Within r2SCAN+U, TiRu$_{3}$O$_{6}$ (P$\bar{1}$) is found to have a formation enthalpy of -1.66 eV per atom.

BaAuIn (P$\bar{6}$2m) was studied in r2SCAN, where its elastic stiffness C11 equals 46.2 GPa, its elastic stiffness C12 equals 26.0 GPa, its elastic stiffness C13 equals 42.4 GPa, its elastic stiffness C33 equals 65.3 GPa and its elastic stiffness C44 equals 27.1 GPa.

Within r2SCAN, Y$_{2}$Ru$_{5}$SnSi$_{2}$ (P4/mbm) is found to have a formation enthalpy of -0.69 eV per atom.

rock salt TmAs was studied in r2SCANh, where its lattice constant a equals 5.716 Å. Measurements on it find a = 5.711 Å (NaCl type).

Sc$_{6}$CoCu$_{5}$ (Immm) was studied in r2SCAN, where its zz component of the Co electric-field-gradient tensor in its principal axis system equals -0.47 ×10²¹ V/m², its EFG asymmetry parameter η at the Co site equals 0.29, its size of the Co NMR quadrupolar coupling C$_{Q}$ equals 4.79 MHz and its highest pure quadrupole resonance frequency of cobalt equals 1.02 MHz.

YPtZn$_{11}$ (C2/m) was studied in r2SCAN, where its NN Zn–Zn separation equals 2.55 Å, its d$_{NN}$(Pt–Zn) equals 2.56 Å and its d$_{NN}$(Y–Zn) equals 3.12 Å.

Within r2SCAN, Ca$_{2}$BiIrO$_{6}$ (R$\bar{3}$) is found to have a 2p orbital population per O atom (occupied states) of 5.1 and a centre of gravity of the occupied O 2p states with respect to the top of the valence band of -3.69 eV.

Within r2SCAN+DMFT at 600 K with a fixed double counting, paramagnetic, Ti$_{3}$Mo$_{2}$Mn$_{4}$Al$_{3}$C$_{6}$ (Cmcm) (double counting: fixed, bands: r2scan, kelvin: 600) is found to have a band gap of the paramagnetic state from DMFT of 0.0 eV, a DMFT long-time local moment along one axis in the paramagnetic state, maximum over sites of 0.59 μ_B and a maximum DMFT instantaneous local moment √⟨m_z²⟩ of 2.03 μ_B.

cubic TiC(100) on a cubic BaF$_{2}$(111) substrate was studied in r2SCAN+rVV10 (remark: this method failed a lab check: work of separation), where its W$_{sep}$ equals 0.58 J/m2.

The (11-20) surface of TiAuAl (P-6m2) (4.3 Å film) was studied in MS-B86bl (remark: doubtful: it includes the strain energy of another functional's geometry), where its γ$_{surf}$ equals 1.62 J/m2.

Within r2SCAN with HSE06 band edges, Mn substituting for Y in Y$_{3}$ONS$_{2}$ (C2/m) (Wyckoff position 4i (0.39, 0, 0.06), at the chemical potential limit that most favours the defect) is found to have a formation energy for E$_{F}$ in the middle of the band gap of 2.26 eV.

Within r2SCAN+rVV10, CsFe$_{2}$S$_{3}$ (Cmcm) (at 600 kelvin) is found to have a median group velocity v$_{g}$ of the heat carriers in the direction of maximum thermal conductivity of 2.2 km/s and a median phonon lifetime (heat-carrying modes, κ$_{max}$ direction) of 2.0 ps.